First-principles data

Calculations on defect chalcopyrite CdGa2Te4 with r2SCAN+rVV10 yield a cell volume of 447.4 Å³ and a number of formula units Z of 2.
With r2SCAN+rVV10, we obtain for Li2PdTe in F-43m, cubic a cell volume of 263.4 Å³ and a number of formula units Z of 4.